Calculated properties

Ca2Rh4Sn3Sb (space group P-4m2) / DFT-r2SCAN / volume 21.3 Å³/atom
rhombohedral cobalt(II) titanate (space group R3c, rhombohedral) / DFT-r2SCAN / computed band gap 1.24 eV; vs observed: CoTiO3 (R-3): band gap 2.25 eV
orthorhombic Ca5As4 (space group Cmce, orthorhombic), hole carriers / HSE06 + spin-orbit coupling / thermoelectric power at 600 K and a carrier density of 1e+18 cm⁻³ 534 uV/K / thermoelectric power at 600 K and a carrier density of 1e+19 cm⁻³ 346 uV/K / thermoelectric power at 600 K and a carrier density of 1e+20 cm⁻³ 163 uV/K / thermoelectric power at 600 K and a carrier density of 1e+21 cm⁻³ 56 uV/K
tetragonal Y4Si2O7S3 (space group I4_1/amd, tetragonal), vacancy on the O sublattice, Wyckoff site 32i, x = 0.12, y = 0.11, z = 0.04 / r²SCAN with HSE06 band edges (remark: further charges may be stable) / 0–0 transition energy for hole capture starting from charge state +1 1.96 eV
cubic cesium fluoride (space group Fm-3m, cubic), in the unit cell of TlF / DFT-PBEsol / hole eff. mass (directional harmonic avg.) 1.257 m_0
BaTiO3(110) [P4mm] (distorted by relaxation) on a 1L MoSe2 substrate / r²SCAN+rVV10 (remark: this method missed its lab check) / bulk electronic dielectric constant of the film material normal to the interface 5.81
tetragonal V2AgCu (space group P4mm, tetragonal) / DFT-PBEsol / lowest zone-center optical phonon frequency (negative if imaginary) 150.7 cm^-1 / phonon-limited basal-plane resistivity at 300 K 49.13 μΩ-cm / phonon contribution to the c-axis resistivity at 300 K 75.11 μΩ-cm / EPC constant λ 1.008 / electron mean free path at 300 K 1.818 nm
CaTbInBr6 (space group P-31c) / r²SCAN+rVV10 (remark: 4f levels left out) / convex hull distance ΔE_hull 23 meV per atom / density 4.13 g/cc